DFT results

When Co on Ga's site in Ag2GaBO4 (space group I-4) is calculated with HSE06, the trap level Et − Ev (+/0) is 0.02 eV, the trap depth Ec − Et (+/0) is 2.05 eV, the trap level Et − Ev (0/-) is 1.66 eV and the trap depth Ec − Et (0/-) is 0.41 eV.